Computed values

formula; symmetry; theory; remark; K/G; vl [km/s]; shear wave velocity [km/s]; vm [km/s]; Debye temperature (ΘD) [K]; amorphous limit of the lattice thermal conductivity [W/(m·K)]
BiIr2O6; P-31m; r2SCAN meta-GGA; -; 2.48; 4.76; 2.44; 2.73; 347; 0.98
terbium nickel arsenide (TbNi4As2); P4_2/mnm; r2SCAN meta-GGA; metallic, and in good metals electrons carry most of the heat; 2.31; 5.23; 2.74; 3.07; 380; 1.0
Cu2U3O8(CO3)2(OH)2·4H2O; P-1; r2SCAN+rVV10; -; 1.96; 4.09; 2.25; 2.51; 335; 0.96
CsCuO; Cmcm; r2SCAN+rVV10; -; 3.09; 2.71; 1.29; 1.45; 147; 0.34
tantalum cobalt silicide (Ta4Co4Si7); I4/mmm; r2SCAN meta-GGA; metallic, and in good metals electrons carry most of the heat; 1.68; 6.51; 3.75; 4.17; 531; 1.4
MnSeO4; Pmn2_1; r2SCAN+U; -; 2.16; 5.06; 2.71; 3.03; 387; 1.1
Sr2AuZnN; P21/m; r2SCAN meta-GGA; metallic, and in good metals electrons carry most of the heat; 2.59; 3.45; 1.74; 1.95; 203; 0.47
Co-Ni compound Co3Ni8; C2/m; r2SCAN meta-GGA; metallic, and in good metals electrons carry most of the heat; 2.17; 6.22; 3.32; 3.71; 504; 1.5
C6H12CaO12Zn; C2/c; r2SCAN+rVV10; -; 2.15; 4.96; 2.66; 2.97; 426; 1.3
Ti-Rh-Al compound Ti8Rh7Al15; Imm2; r2SCAN meta-GGA; metallic, and in good metals electrons carry most of the heat; 1.69; 7.14; 4.11; 4.56; 551; 1.4
Sc-Zn-Sn compound ScZn2Sn2; Cmcm; r2SCAN meta-GGA; metallic, and in good metals electrons carry most of the heat; 1.99; 4.25; 2.33; 2.60; 287; 0.68
scandium hafnium titanium nitride (ScHf2TiN4); P2/m; r2SCAN meta-GGA; metallic, and in good metals electrons carry most of the heat; 1.32; 7.11; 4.36; 4.82; 644; 1.8
Mg-Pd-Al compound Mg2Pd4Al3; C2/m; r2SCAN meta-GGA; metallic, and in good metals electrons carry most of the heat; 2.47; 5.07; 2.60; 2.91; 347; 0.92
Fe-Co compound Fe5Co2; I4/mmm; r2SCAN meta-GGA; metallic, and in good metals electrons carry most of the heat; 1.91; 6.35; 3.53; 3.93; 518; 1.5
Nb4C2SbP; P-6m2; r2SCAN meta-GGA; metallic, and in good metals electrons carry most of the heat; 1.86; 6.72; 3.76; 4.19; 508; 1.3
Ti8Ge2Sb; C2/m; r2SCAN meta-GGA; metallic, and in good metals electrons carry most of the heat; 2.22; 5.78; 3.06; 3.42; 397; 1.0
VSbS3; Pnma; r2SCAN+rVV10; -; 1.44; 4.32; 2.60; 2.87; 312; 0.71
BaAlGeF; P4/nmm; r2SCAN meta-GGA; -; 1.73; 4.44; 2.54; 2.82; 299; 0.67
Fe-Co compound Fe3Co; R-3m; r2SCAN meta-GGA; metallic, and in good metals electrons carry most of the heat; 1.90; 6.37; 3.54; 3.94; 520; 1.5
ThBi2; P4/nmm; r2SCAN+rVV10; metallic, and in good metals electrons carry most of the heat; 2.25; 3.18; 1.68; 1.88; 177; 0.36
Ba8PtAu3; C222; r2SCAN meta-GGA; metallic, and in good metals electrons carry most of the heat; 1.91; 2.16; 1.20; 1.33; 108; 0.19
yttrium rhodium carbide (Y6Rh2C); P2_1/c; r2SCAN meta-GGA; metallic, and in good metals electrons carry most of the heat; 2.42; 4.19; 2.16; 2.42; 249; 0.57
ScRuSi2; Pnma; r2SCAN meta-GGA; metallic, and in good metals electrons carry most of the heat; 1.71; 6.69; 3.84; 4.26; 510; 1.3
scandium platinum copper silicide (Sc2Pt3CuSi4); P-4m2; r2SCAN meta-GGA; metallic, and in good metals electrons carry most of the heat; 3.33; 5.03; 2.33; 2.63; 311; 0.85